| Compound | Space group | Case | Functional | Remark | Result |
|---|---|---|---|---|---|
| ordered Ga₀.₂₅Al₁.₇₅O₃ | R3̄ | - | GW (G₀W₀@r2SCAN) | - | Z(VBM) 0.82; quasiparticle weight at the conduction band minimum 0.86; computed fundamental gap including spin–orbit effects 8.84 eV |
| OsSi₂ | Fm3̄m | - | MACE-MPA-0 (machine-learned potential) | - | cell volume per atom 15.2 Å³/atom |
| LaRh₂Al₁₀ | Cmcm | - | r²SCAN | - | shortest Rh–Al bond length 2.59 Å; shortest Al–Al bond length 2.64 Å; shortest La–Al bond length 3.21 Å |
| TlBeGaBr₄ | P2₁/m | - | r2SCAN+rVV10 | - | ΔE_hull 44 meV per atom; atomization energy per atom 3.10 eV/atom; ρ_calc 5.04 g/cm³; energy of formation including the spin-orbit interaction -0.895 eV/atom |
| CoSc₆Br₁₀ | P1̄ | - | r2SCAN+rVV10 | - | ΔE_hull 3 meV per atom; atomization energy per atom 4.31 eV/atom; ρ_calc 4.24 g/cm³ |
| CdSiP2 | I-42d | -2.4% uniaxial strain along [110] | PET-OMat-S (machine-learned potential) | - | cell volume per atom 21.4 Å³/atom |
| WO(SO4)2 | P21/c | (100) surface, ending in O over O, from the bulk band edges | HSE06 | - | surface electron affinity 4.88 eV |
| Li₂Sn(OH)₆·2H₂O | P2₁/c | absolute temperature 300 K | r2SCAN+rVV10 | - | κ_ph with boundary scattering for 100 nm grains 4.2 W/m-K; constant-volume volumetric heat capacity ρc_v 2.62 MJ/(m³ K) |
| HfZrO4 | P-1 | holes | r2SCAN with spin–orbit coupling | - | thermopower at 900 K for a doping level of 1e+18 cm⁻³ 792 μV/K; thermopower at 900 K for a doping level of 1e+19 cm⁻³ 594 μV/K; thermopower at 900 K for a doping level of 1e+20 cm⁻³ 396 μV/K; thermopower at 900 K for a doping level of 1e+21 cm⁻³ 199 μV/K |
| Tl₄CaPu₃O₁₂ | Im3̄m | - | r²SCAN | - | cell volume per atom 15.9 Å³/atom |
| ScHfCu₆ | Pmm2 | - | r²SCAN | - | bulk modulus B 136 GPa |
| PtScTe | P4/nmm | - | r2SCAN+rVV10 | - | formation energy -1.08 eV/atom |
| La2Ir4InSn3 | P-4m2 | - | r²SCAN | - | interband part of Im ε(ω) at a photon energy of 3 eV 12; interband part of Im ε(ω) at a photon energy of 5 eV 8.4 |
| Mg₁₈In₁₁ | Cm | - | r²SCAN | - | mean Bader basin volume V_Bader of Mg 11.1 Å³; mean Bader basin volume V_Bader of In 42.1 Å³ |
| AgP₂VS₆ | - | point defect Sb_P in a sheet, 1 out of 4 | r²SCAN | not the ground state; doubtful | E_vac − E_VBM 6.20 eV |
| TlTmSe₂ | R3̄m | absolute temperature 600 K | r2SCAN+rVV10 | - | median phonon mean free path for heat conduction 4.1 nm; median group speed of heat-conducting phonon modes 1.5 km/s; median relaxation time of heat-carrying phonons 2.8 ps |